First-principles data

Q: What does MACE-MPA-0+D3(BJ) (machine-learned potential) give for Hg3ZnSe2Te2 (P3m1)?
A: The unit cell volume (8 atoms) is 245.8 Å³.